Q: What does r2SCAN give for Si: the Si(001) surface with 1 B, 1 Cl and 3 H added, and 1 Si removed, structure 056d23?
A: The energy relative to the starting structure is -4.15 eV.